{"compound": "Ca4BiAsN", "space_group": "Cmcm", "method": "r²SCAN+rVV10", "resistivity times mean free path along worst axis [×10⁻¹⁶ Ω m²]": 43.4}
{"compound": "YbU(PO4)2", "space_group": "C2", "method": "r²SCAN+U", "resistivity times mean free path along worst axis [×10⁻¹⁶ Ω m²]": 696}
{"compound": "SrIrSb2", "space_group": "Cmcm", "method": "r²SCAN+rVV10", "resistivity times mean free path along worst axis [×10⁻¹⁶ Ω m²]": 38.4}
{"compound": "RhPd7Pt4", "space_group": "P-3m1", "method": "r2SCAN", "resistivity times mean free path along worst axis [×10⁻¹⁶ Ω m²]": 10.1, "spin polarisation of current [%]": 6}
{"compound": "Ti4VMn5", "space_group": "P4/mmm", "method": "r2SCAN", "resistivity times mean free path along worst axis [×10⁻¹⁶ Ω m²]": 22.4, "spin polarisation of current [%]": -40}
{"compound": "V2RuIr5", "space_group": "Amm2", "method": "r2SCAN", "resistivity times mean free path along worst axis [×10⁻¹⁶ Ω m²]": 12.6}
{"compound": "RhIrGe2", "space_group": "Pmn2_1", "method": "r2SCAN", "resistivity times mean free path along worst axis [×10⁻¹⁶ Ω m²]": 24.5}
{"compound": "La2Sn", "space_group": "Pnma", "method": "r2SCAN", "resistivity times mean free path along worst axis [×10⁻¹⁶ Ω m²]": 43.0}
{"compound": "Hf4InSiC2", "space_group": "P-6m2", "method": "r2SCAN", "resistivity times mean free path along worst axis [×10⁻¹⁶ Ω m²]": 25.8}
{"compound": "Ta3V3B4", "space_group": "Amm2", "method": "r2SCAN", "resistivity times mean free path along worst axis [×10⁻¹⁶ Ω m²]": 16.9}
{"compound": "CuAu4Ge", "space_group": "C2/m", "method": "r2SCAN", "resistivity times mean free path along worst axis [×10⁻¹⁶ Ω m²]": 23.3}
{"compound": "YAu2Zn4", "space_group": "Cmmm", "method": "r2SCAN", "resistivity times mean free path along worst axis [×10⁻¹⁶ Ω m²]": 18.4}
{"compound": "SrNi4Si6", "space_group": "I-42m", "method": "r2SCAN", "resistivity times mean free path along worst axis [×10⁻¹⁶ Ω m²]": 26.3}
{"compound": "BiCrSe2", "space_group": "R-3m", "method": "r²SCAN+rVV10", "resistivity times mean free path along worst axis [×10⁻¹⁶ Ω m²]": 597}
{"compound": "Sr3Zn2Al4", "space_group": "C2/m", "method": "r2SCAN", "resistivity times mean free path along worst axis [×10⁻¹⁶ Ω m²]": 47.3}
{"compound": "Cu7Ag", "space_group": "C2/m", "method": "r2SCAN", "resistivity times mean free path along worst axis [×10⁻¹⁶ Ω m²]": 7.68}
{"compound": "MgPd4Ag4", "space_group": "I4/mmm", "method": "r2SCAN", "resistivity times mean free path along worst axis [×10⁻¹⁶ Ω m²]": 11.8}
{"compound": "Mg2Pt9Cu", "space_group": "P4/mmm", "method": "r2SCAN", "resistivity times mean free path along worst axis [×10⁻¹⁶ Ω m²]": 9.01}
{"compound": "Hf2AuAl", "space_group": "P4/mmm", "method": "r2SCAN", "resistivity times mean free path along worst axis [×10⁻¹⁶ Ω m²]": 20.8}
{"compound": "VCrRh", "space_group": "P4/nmm", "method": "r2SCAN", "resistivity times mean free path along worst axis [×10⁻¹⁶ Ω m²]": 105}
{"compound": "Nb2Co7", "space_group": "Fmmm", "method": "r2SCAN", "resistivity times mean free path along worst axis [×10⁻¹⁶ Ω m²]": 15.1, "spin polarisation of current [%]": 31}
{"compound": "In3Te", "space_group": "Pmmn", "method": "r²SCAN+rVV10", "resistivity times mean free path along worst axis [×10⁻¹⁶ Ω m²]": 30.7}
{"compound": "FePd4Cu", "space_group": "Cmmm", "method": "r2SCAN", "resistivity times mean free path along worst axis [×10⁻¹⁶ Ω m²]": 14.2, "spin polarisation of current [%]": 42}
{"compound": "Rh2NbIn", "space_group": "I4/mmm", "method": "r2SCAN", "resistivity times mean free path along worst axis [×10⁻¹⁶ Ω m²]": 29.7}